When Rb$_4$PdBr$_2$ [No. 122] is calculated with r2SCAN+rVV10, the unit cell volume is 1037 Å³ and the number of atoms in the cell is 28.
When YbZrS$_2$F$_2$ [No. 99] is calculated with DFT (PBEsol), the cell volume is 85.61 Å³, the number of formula units Z is 1 and the volume per atom is 14.27 Å³.
We ran hybrid DFT (HSE06) on HfPd$_2$ [No. 69] and found that its unit cell volume (Z = 4) is 202.9 Å³.
When Ti$_3$Mn [No. 225] is calculated with r2SCAN+rVV10, the unit-cell volume (Z = 4) is 261.1 Å³ and the volume per atom is 16.32 Å³.
When zinc-blende GaSb [F-43m] is calculated with DFT (r2SCAN), the unit cell volume is 230.7 Å³ and the number of formula units Z is 4.
We ran BLYP on aluminium tribromide (AlBr$_3$) [No. 14] (remark: it relaxed far from the starting structure) and found that its volume of the conventional unit cell is 2437 Å³ and its number of atoms in the cell is 16.
We ran mBEEF on KTlS [No. 11] and found that its cell volume is 197.1 Å³ and its number of formula units Z is 2.
When Nb$_5$Cu$_4$Si$_4$ [No. 87] is calculated with MACE-MPA-0 (machine-learned potential), the unit cell volume is 375.6 Å³, the number of atoms in the cell is 26 and the volume per atom is 14.45 Å³.
We ran PET-OMat-S+D3(BJ) (machine-learned potential) on gallium orthoniobate (GaNbO$_4$) [No. 119] and found that its volume of the unit cell is 150.7 Å³, its number of formula units Z is 2 and its volume per atom is 12.56 Å³.
We ran DFT (r2SCAN) on siderite (FeCO3) [R-3c] and found that its volume of the conventional unit cell (hexagonal axes, Z = 6) is 287.5 Å³.
When RbC [No. 71] is calculated with MS1, the unit cell volume is 249.5 Å³ and the number of formula units Z is 4.
We ran r2SCAN+rVV10 on KGaSe$_2$ [No. 119] and found that its unit cell volume is 205.8 Å³, its number of formula units Z is 2 and its volume per atom is 25.73 Å³.
We ran DFT (r2SCAN) on Ra2CeO4 [I4/mmm] and found that its conventional cell volume (Z = 2) is 279.0 Å³.
When MgGe2Se5 [C2/m] is calculated with r2SCAN+rVV10, the unit cell volume is 803.8 Å³ and the number of atoms in the cell is 32.
When Al(TeO$_3$)F [No. 143] is calculated with DFT (r2SCAN), the volume of the conventional unit cell (Z = 1) is 105.8 Å³.
When ZrTiTa3Si4 [P21] is calculated with HSE12s, the unit cell volume is 286.6 Å³, the number of atoms in the cell is 18 and the volume per atom is 15.92 Å³.